Computed values

Q: What does r²SCAN give for Ca2PtO4 (Cmmm)?
A: The Cv(50 K) is 17.5 J/(mol K), the Cv(100 K) is 49.7 J/(mol K), the Cv(200 K) is 106.4 J/(mol K), the Cv(298 K) is 135.8 J/(mol K), the Cv(600 K) is 163.1 J/(mol K) and the Cv(1000 K) is 170.1 J/(mol K).